Computed values

1. monoclinic GaAl2Sb3 (Cc): r2SCAN+rVV10 and r2SCAN largest longitudinal e 0.15 C/m², largest longitudinal d 1.7 pC/N, largest shear d 3.0 pC/N, size of hydrostatic d 0.0 pC/N, largest longitudinal g 15.4 mV m/N, largest thickness coupling k2 0.2 %
2. half-Heusler ZrNiGe: r2SCAN largest longitudinal e 0.57 C/m², largest longitudinal d 3.2 pC/N, largest shear d 5.6 pC/N, size of hydrostatic d 0.0 pC/N, largest longitudinal g 15.5 mV m/N, largest thickness coupling k2 0.6 %
3. triclinic Cu2InAlSeS3 (P1): r2SCAN largest longitudinal e 0.26 C/m², largest longitudinal d 3.0 pC/N, largest shear d 5.2 pC/N, size of hydrostatic d 0.5 pC/N, largest longitudinal g 34.4 mV m/N, largest thickness coupling k2 0.6 %
4. tetragonal LiZnPS4 (I-4): r2SCAN largest longitudinal e 0.10 C/m², largest longitudinal d 3.2 pC/N, largest shear d 14.7 pC/N, size of hydrostatic d 0.0 pC/N, largest longitudinal g 49.0 mV m/N, largest thickness coupling k2 0.2 %
5. YFe(AsO4)2 (I-4m2): r2SCAN+U and HSE06 largest longitudinal e 0.66 C/m², largest longitudinal d 5.1 pC/N, largest shear d 13.4 pC/N, size of hydrostatic d 0.0 pC/N, largest longitudinal g 20.3 mV m/N, largest thickness coupling k2 0.8 %
6. Bi12CoO20 (I23): r2SCAN+U and HSE06 largest longitudinal e 1.42 C/m², largest longitudinal d 30.1 pC/N, largest shear d 52.1 pC/N, size of hydrostatic d 0.0 pC/N, largest longitudinal g 64.2 mV m/N, largest thickness coupling k2 5.1 %
7. cubic Sr4GeP4 (P-43n): r2SCAN+rVV10 and r2SCAN largest longitudinal e 0.08 C/m², largest longitudinal d 1.3 pC/N, largest shear d 2.2 pC/N, size of hydrostatic d 0.0 pC/N, largest longitudinal g 9.5 mV m/N, largest thickness coupling k2 0.0 %
8. orthorhombic KNiPO4 (Pna21): r2SCAN+U and HSE06 largest longitudinal e 0.33 C/m², largest longitudinal d 5.5 pC/N, largest shear d 7.4 pC/N, size of hydrostatic d 0.6 pC/N, largest longitudinal g 89.6 mV m/N, largest thickness coupling k2 1.8 %
9. BiZnO3 (R3): r2SCAN largest longitudinal e 1.22 C/m², largest longitudinal d 18.1 pC/N, largest shear d 33.5 pC/N, size of hydrostatic d 8.8 pC/N, largest longitudinal g 67.5 mV m/N, largest thickness coupling k2 3.8 %
10. Au2O(SeO3)2 (Pba2): r2SCAN+rVV10 and r2SCAN largest longitudinal e 0.45 C/m², largest longitudinal d 11.3 pC/N, largest shear d 18.2 pC/N, size of hydrostatic d 8.3 pC/N, largest longitudinal g 262 mV m/N, largest thickness coupling k2 9.8 %
11. orthorhombic SrAg2TiS4 (I222): r2SCAN largest longitudinal e 0.21 C/m², largest longitudinal d 8.6 pC/N, largest shear d 19.4 pC/N, size of hydrostatic d 0.0 pC/N, largest longitudinal g 56.6 mV m/N, largest thickness coupling k2 0.5 %
12. monoclinic CuAl5Te8 (C2): r2SCAN+rVV10 and r2SCAN largest longitudinal e 0.06 C/m², largest longitudinal d 1.0 pC/N, largest shear d 2.3 pC/N, size of hydrostatic d 0.1 pC/N, largest longitudinal g 11.4 mV m/N, largest thickness coupling k2 0.1 %
13. orthorhombic BaB4O7 (Pmn21): r2SCAN largest longitudinal e 0.41 C/m², largest longitudinal d 1.9 pC/N, largest shear d 3.3 pC/N, size of hydrostatic d 1.4 pC/N, largest longitudinal g 22.5 mV m/N, largest thickness coupling k2 0.6 %
14. GaAlCrF6 (C2): r2SCAN+U and HSE06 largest longitudinal e 0.43 C/m², largest longitudinal d 11.7 pC/N, largest shear d 23.8 pC/N, size of hydrostatic d 10.4 pC/N, largest longitudinal g 165 mV m/N, largest thickness coupling k2 4.6 %